Calculated properties

(11-20)-oriented Zn3In2Te6 surface in No. 146 | r2SCAN+rVV10 | specific surface energy: 0.45 J m⁻²
Sr2CuFeO3S in P4/nmm, (001) surface, ending in O over Sr | r2SCAN | specific surface energy: 0.75 J m⁻²
(001)-oriented Y2Ir2Ga surface in No. 71 | r2SCAN | specific surface energy: 1.25 J m⁻²
ScHfSi2 in Amm2, (111) surface | r2SCAN | specific surface energy: 1.49 J m⁻²
(010)-oriented BaGe6N8 surface in No. 44 | r2SCAN | specific surface energy: 1.70 J m⁻²
(11-21)-oriented ZrRh6Ge4 surface in No. 187 | r2SCAN | specific surface energy: 1.74 J m⁻²
(013)-oriented Pt2Mo-type VNi2 surface, NM calculation | r2SCAN | specific surface energy: 2.76 J m⁻²
(100)-oriented MnNi3 surface in No. 139, 7.0 Å thick film | r2SCAN | specific surface energy: 2.38 J m⁻²
(0001)-oriented CsSbTeO6 surface in No. 149 | r2SCAN | specific surface energy: 0.31 J m⁻²
(121)-oriented Y3Ag4Sn4 surface in No. 71, Ag-terminated, with Sn beneath | r2SCAN | specific surface energy: 0.94 J m⁻²
(212)-oriented MnGa3 surface in No. 136 | r2SCAN | specific surface energy: 1.08 J m⁻²
(10-1)-oriented GaHf6N3 surface in No. 11 | r2SCAN | specific surface energy: 1.96 J m⁻²
(110)-oriented Mg2ZnO3 surface in No. 36, 9.8 Å thick film | PBEsol | specific surface energy: 1.26 J m⁻²
(0001)-oriented ScGeSe3 surface in No. 162 | r2SCAN+rVV10 | specific surface energy: 0.14 J m⁻²
(010)-oriented MnTaOF5·4H2O surface in No. 4 | r2SCAN+U+rVV10 | specific surface energy: 0.19 J m⁻²
(121)-oriented Ag2BeGeS4 surface in No. 82 | r2SCAN | specific surface energy: 0.51 J m⁻²
Ca2MgO3 in Immm, (010) surface, 11.6 Å film | PBEsol | specific surface energy: 0.71 J m⁻²
(120)-oriented ordered MgSn0.5Ge0.5N2 surface in No. 31 | r2SCAN | specific surface energy: 1.69 J m⁻²
(110)-oriented In3As2Sb surface in No. 36, 13.0 Å thick film | LDA (remark: doubtful: it includes the strain energy of another functional's geometry) | specific surface energy: 0.51 J m⁻²
Ta2Mo in I4/mmm, (110) surface, 6.8 Å film | LDA (remark: doubtful: it includes the strain energy of another functional's geometry) | specific surface energy: 3.20 J m⁻²
(110)-oriented Sc2Zr2O surface in No. 227 | r2SCAN+rVV10 | specific surface energy: 1.27 J m⁻²
CaAg2IrF8 in P2/m, (001) surface, ending in half a plane of Ag over F | r2SCAN | specific surface energy: 0.55 J m⁻²
PbGe12Si11O46(O2) in No. 1, (1-11) face | r2SCAN (remark: may be polar) | specific surface energy: 0.95 J m⁻²
(011)-oriented Cu2SO4 surface in No. 70, Cu-terminated, with O beneath | r2SCAN+rVV10 | specific surface energy: 0.66 J m⁻²